Computed values

We ran PBEsol on MnSiP₅ in Cm and found that its cell volume (14 atoms) is 206.6 Å³ and its volume per atom is 14.76 Å³.
We ran r2SCANh on Ca₃Pb₂O₇ in Cmc2₁ and found that its volume of the unit cell is 672.0 Å³ and its number of atoms in the cell is 48.
We ran PET-MAD-S 1.6 (machine-learned potential) on HfWO₅ in Pmn2₁ and found that its volume of the unit cell (Z = 2) is 199.2 Å³.
When MgAu2SiS2Se2 in C2 is calculated with r2SCAN, the unit-cell volume (16 atoms) is 377.9 Å³ and the volume per atom is 23.62 Å³.
When In₅AlSb₆ in C222 is calculated with PBEsol, the unit cell volume (24 atoms) is 808.1 Å³ and the volume per atom is 33.67 Å³.
We ran r2SCAN on TaMn₆Ir₆ in Cmmm and found that its volume of the conventional unit cell is 745.2 Å³ and its number of atoms in the cell is 52.
We ran r2SCAN+rVV10 on Sb2SiTe5 in P-3 and found that its unit cell volume (Z = 6) is 1555 Å³ and its volume per atom is 32.39 Å³.
We ran HSE06 on beta-cristobalite SiO₂ in I-42d and found that its unit cell volume (Z = 4) is 184.4 Å³ and its volume per atom is 15.37 Å³.